Calculated properties

When Ca2Ru3O8 (space group C2/m) is calculated with DFT-PBEsol, the unit cell volume is 315.1 Å³, the number of formula units Z is 2 and the volume per atom is 12.12 Å³. When 2H-SiC (space group P6_3mc) is calculated with Tersoff (force field), the volume of the conventional unit cell (Z = 2) is 40.34 Å³. When Ag3PSe4 (space group P-43m) is calculated with DFT-HSE06, the volume of the conventional unit cell (Z = 1) is 205.3 Å³. When K2NiF4-type Eu2TiO4 is calculated with DFT-PBE, the unit cell volume (14 atoms) is 189.1 Å³. We ran r2SCAN+rVV10 on Fe2AlSb (space group R-3m) and found that its unit cell volume (hexagonal axes) is 1619 Å³, its number of atoms in the cell is 96 and its volume per atom is 16.86 Å³. When Li5Cl4F (space group R-3m) is calculated with PET-MAD-S 1.6 (machine-learned potential), the unit cell volume (hexagonal axes, 30 atoms) is 448.7 Å³. We ran DFT-PBEsol on WCoNi (space group C2) and found that its conventional cell volume is 71.46 Å³ and its number of formula units Z is 2. When EuS2 (space group P2_1/c) is calculated with MACE-MPA-0 (machine-learned potential), the cell volume is 273.9 Å³ and the number of formula units Z is 4. We ran r2SCAN+rVV10 on NiAs-type CrSe (remark: not the ground state) and found that its unit cell volume is 76.00 Å³, its number of formula units Z is 2 and its volume per atom is 19.00 Å³. When GdCo3Ni2 (space group P6/mmm) is calculated with PET-OMat-S (machine-learned potential), the unit cell volume is 82.82 Å³, the number of atoms in the cell is 6 and the volume per atom is 13.80 Å³. We ran BEEF-vdW on CaHgGe (space group P6_3/mmc) and found that its unit-cell volume (6 atoms) is 155.4 Å³. We ran DFT-PBE on ThIr5 (space group P6/mmm) and found that its conventional cell volume is 107.4 Å³ and its number of formula units Z is 1. When SrCaS2 (space group R-3m) is calculated with DFT (LDA), the unit cell volume (hexagonal axes) is 284.5 Å³, the number of formula units Z is 3 and the volume per atom is 23.71 Å³. We ran PET-OMat-S (machine-learned potential) on MgCdSe2 (space group Cm) and found that its volume of the conventional unit cell is 908.4 Å³, its number of formula units Z is 8 and its volume per atom is 28.39 Å³. When Pd2Ga (space group P-62m) is calculated with DFT-PBEsol, the unit cell volume (Z = 3) is 129.2 Å³. We ran DFT-PBE on GeSiC2 (space group P6_3mc) and found that its conventional cell volume is 90.63 Å³ and its number of atoms in the cell is 8. When Ga4ScAl3O12 (space group P1) is calculated with r2SCAN+rVV10, the cell volume is 206.3 Å³ and the number of atoms in the cell is 20. When CsZr2Br9 (space group P2/c) is calculated with r2SCAN+rVV10, the unit-cell volume (24 atoms) is 799.4 Å³. We ran DFT-r2SCAN on Zr(TeO3)2 (space group P2_1/c) and found that its unit cell volume (18 atoms) is 310.9 Å³. When MgYCu2Ga2 (space group P-3m1) is calculated with DFT-PBEsol, the volume of the unit cell is 102.0 Å³ and the number of atoms in the cell is 6. When Ta3W2Ru (space group Cmm2) is calculated with MACE-MPA-0 (machine-learned potential), the volume of the unit cell is 200.8 Å³ and the number of atoms in the cell is 12. When TiNi3H4 (space group Pm-3m) is calculated with DFT-r2SCAN, the volume of the unit cell is 54.96 Å³, the number of formula units Z is 1 and the volume per atom is 6.870 Å³. We ran DFT-HSE06 on Ta3NiO8 (space group Cm) and found that its volume of the unit cell (24 atoms) is 311.3 Å³. We ran DFT (LDA) on W2AlSi3 (space group P4mm) and found that its volume of the unit cell (6 atoms) is 81.61 Å³.